Simulation summary

r2SCAN+rVV10 run on SrAgBi2 (space group I4/mmm, #139) finished: bulk modulus = 41 GPa
DFT (r2SCAN) run on WFe4Pd (space group F-43m, #216) finished: bulk modulus = 186 GPa
DFT (r2SCAN) run on BaCu2Si (space group P6_3/mmc, #194) finished: bulk modulus = 65 GPa
DFT (r2SCAN) run on AgVTeO6 (space group P-31c, #163) finished: bulk modulus = 86 GPa
DFT (r2SCAN) run on FeBe3Cd4Sn8P16 (space group I-4, #82) finished: bulk modulus = 71 GPa
DFT (r2SCAN) run on Ca2ScCu4Ge3 (space group P-4m2) finished: bulk modulus = 82 GPa
r2SCAN+rVV10 run on Y4TeSe3 (space group P6_3/mmc, #194) finished: bulk modulus = 81 GPa
DFT (r2SCAN) run on MoRh5 (space group P-62m, #189) finished: bulk modulus = 291 GPa
r2SCAN+D4 run on Si8Te7S (space group P-1, #2) finished: bulk modulus = 21 GPa
hybrid DFT (HSE06) run on MoRu4Co (space group R3, #146) finished: bulk modulus = 303 GPa
AM05 run on KLi2F3 (space group Immm) finished: bulk modulus = 52 GPa
DFT (r2SCAN) run on Ag3CuF6 (space group P2_1/c, #14) finished: bulk modulus = 77 GPa
DFT (r2SCAN) run on MgLaAuP2 (space group P3m1, #156) finished: bulk modulus = 79 GPa
DFT (r2SCAN) run on Cu3GaS4 (space group P-43m, #215) finished: bulk modulus = 89 GPa
DFT (r2SCAN) run on Cd4Al6O12S (space group I-43m) finished: bulk modulus = 108 GPa
PET-OMat-S (machine-learned potential) run on Sc2NbVO7 (space group Cm, #8) finished: bulk modulus = 117 GPa